Simulation summary

r2SCAN+rVV10 run on Bi2ZrO4Cl2 (space group P4/mmm, no. 123) finished: static dielectric constant κ = 29
PBEsol run on HfWCN (space group P3m1, no. 156) finished: lowest q = 0 optical phonon frequency ν_opt (minus sign if imaginary) = 125.5 cm-1
PET-OMAD-S (machine-learned potential) run on B2SbP (space group P-4m2, no. 115) finished: volume = 14 A^3/atom
r²SCAN run on TiAlB4 (space group P6/mmm) finished: formation energy per atom = -0.5 eV per atom